Lu2ZrN3 (P63/mmc) / DFT-r2SCAN / magnetic moment 0.00 Bohr magnetons per atom